Calculated properties

formula & space group & system & theory & remark & result \\
\hline
orthorhombic thallium metaborate & #36 & - & HSE06 & - & theoretical E$_{g}$ (direct) 3.97 eV \\
cubic ordered Ba$_{0.25}$Sr$_{0.75}$S & #221 & - & PBEsol & - & longitudinal acoustic velocity (polycrystalline average) 4.892 km/s; polycrystalline shear wave velocity 2.847 km/s; elastic-constant Debye temperature T$_{D}$ 309.4 K \\
tetragonal Ag$_{2}$HgO$_{2}$ & #92 & - & r2SCAN+rVV10 & - & mass density 9.51 g/cm³; signed distance to the hull of all other phases (positive above) -16 meV atom⁻¹; E$_{coh}$ 2.85 eV/atom \\
monoclinic Hf$_{3}$SSe$_{5}$ & #8 & two-dimensional crystal, 2-layer slab & PBE+D3(BJ) & - & cleavage energy 0.44 J m-2 \\
tetragonal ordered CdS$_{0.5}$Te$_{0.5}$ & #115 & +1.5% (001) biaxial strain & Stillinger-Weber (force field) & - & volume per atom 29.6 Å³/atom \\
orthorhombic NaCaFeN$_{2}$ & #19 & - & r²SCAN & - & maximum on-site magnetic moment 3.17 μB; net magnetization 0.00 T; energy advantage of parallel spin alignment over the best alternative arrangement -649 meV per magnetic atom \\
hexagonal rhodium monoarsenide & #194 & - & r²SCAN & - & solar absorption efficiency of a flat surface 36 %; plasmonic quality factor −ε$_{1}$/ε$_{2}$ at 800 nm 0.52; R(800 nm) 67 %; daylight transmittance at a film thickness of 10 nm 35 % \\
trigonal PtCuAl$_{2}$ & #156 & - & PBEsol & doubtful & mean carrier speed at the Fermi energy 6.890 10⁵ m/s; directionally averaged resistivity–mean free path product 10.43 10⁻¹⁶ Ω m²; ab-plane ρ × λ 10.94 10⁻¹⁶ Ω m²; ρλ along the c-axis 9.535 10⁻¹⁶ Ω m² \\
Ni2Ga3 & P-3m1 & - & AM05 & - & theoretical energy gap 0.00 eV \\
rhombohedral rubidium tantalate & #148 & - & r²SCAN & - & mass density 6.40 g/cm³; E$_{coh}$ 6.29 eV/atom \\
matlockite lead chlorofluoride & - & - & self-consistent phonons (a learned potential corrected by r2SCAN, on DFT's structure as the potential relaxed it when warm) & - & anharmonicity measure σ^A at 300 K (SCPH, structure relaxed with an r2SCAN-corrected MLIP) 0.4 \\
δ-Pd$_{2}$Al$_{3}$ & #164 & - & PBEsol & - & bulk resistivity at room temperature 6.4 μΩ cm \\